Ca2RhNbO6 (P21/c), at 300 K
functional: r2SCAN
κL: 7.6 W/m-K
isotopically pure κph: 7.6 W/m-K
phonon thermal conductivity for a grain size of 100 nm: 5.1 W/m-K
thermal diffusivity α (lattice only): 2.7 mm²/s
CV: 2.76 MJ/(m³ K)
heat-capacity-weighted mean anharmonic linewidth relative to frequency (%): 1.8

TaBa2N3 (#15), 300 K
functional: r2SCAN
a-axis lattice thermal conductivity: 2.2 W/m-K
b-direction phonon thermal conductivity kph: 1.6 W/m-K
κph ∥ c: 1.6 W/m-K

CaZrV2O8 (I-4m2), at 600 K
functional: r2SCAN
a-axis lattice thermal conductivity: 2.7 W/m-K
b-direction phonon thermal conductivity kph: 2.7 W/m-K
κph ∥ c: 3.9 W/m-K

SD-Li2PO2N, 600 K
functional: r2SCAN
a-axis lattice thermal conductivity: 6.5 W/m-K
b-direction phonon thermal conductivity kph: 7.7 W/m-K
κph ∥ c: 11 W/m-K

Tb2GeB2O8 (#60), 600 K
functional: r2SCAN
κL: 3.3 W/m-K
isotopically pure κph: 3.3 W/m-K
phonon thermal conductivity for a grain size of 100 nm: 2.6 W/m-K
thermal diffusivity α (lattice only): 0.96 mm²/s
CV: 3.42 MJ/(m³ K)
heat-capacity-weighted mean anharmonic linewidth relative to frequency (%): 2.4

NdTaO4 (P2/c), at 600 K
functional: r2SCAN
a-axis lattice thermal conductivity: 4.0 W/m-K
b-direction phonon thermal conductivity kph: 3.0 W/m-K
κph ∥ c: 4.0 W/m-K

SnMnAgS4 (#74), 600 K
functional: r2SCAN
a-axis lattice thermal conductivity: 1.2 W/m-K
b-direction phonon thermal conductivity kph: 1.4 W/m-K
κph ∥ c: 0.98 W/m-K

CdIn2GeN4 (I-42m), at 600 K
functional: r2SCAN
κL: 16 W/m-K
isotopically pure κph: 16 W/m-K
phonon thermal conductivity for a grain size of 100 nm: 7.8 W/m-K
thermal diffusivity α (lattice only): 5.9 mm²/s
CV: 2.67 MJ/(m³ K)
heat-capacity-weighted mean anharmonic linewidth relative to frequency (%): 1.3